r2SCAN+rVV10 gives C12H13NO8 [P-1, triclinic] an EFG tensor eigenvalue V_zz for N of 1.88 ×10²¹ V/m², an asymmetry parameter of the electric field gradient at N of 0.15, a magnitude of the N quadrupole coupling constant of 0.927 MHz and a position of the highest-frequency peak in the nitrogen NQR spectrum of 0.729 MHz.

r2SCAN+U gives BiMn2O2(PO4) [Pnma, orthorhombic] an EFG tensor eigenvalue V_zz for Bi of -44.4 ×10²¹ V/m², an asymmetry parameter of the electric field gradient at Bi of 0.30, a magnitude of the Bi quadrupole coupling constant of 453 MHz, a position of the highest-frequency peak in the bismuth NQR spectrum of 74.9 MHz, an EFG tensor eigenvalue V_zz for P of -0.67 ×10²¹ V/m² and an asymmetry parameter of the electric field gradient at P of 0.60.

r2SCAN+rVV10 predicts that AgGeO3 [Pmma, orthorhombic] has an EFG tensor eigenvalue V_zz for Ag of 2.09 ×10²¹ V/m², an asymmetry parameter of the electric field gradient at Ag of 0.41, an EFG tensor eigenvalue V_zz for Ge of 8.98 ×10²¹ V/m², an asymmetry parameter of the electric field gradient at Ge of 0.87, a magnitude of the Ge quadrupole coupling constant of 42.6 MHz and a position of the highest-frequency peak in the germanium NQR spectrum of 6.64 MHz.

r2SCAN gives InHfF5 [P2_1/c, monoclinic] an EFG tensor eigenvalue V_zz for In of -1.94 ×10²¹ V/m², an asymmetry parameter of the electric field gradient at In of 0.51, a magnitude of the In quadrupole coupling constant of 36.2 MHz, a position of the highest-frequency peak in the indium NQR spectrum of 5.90 MHz, an EFG tensor eigenvalue V_zz for Hf of -15.3 ×10²¹ V/m² and an asymmetry parameter of the electric field gradient at Hf of 0.33.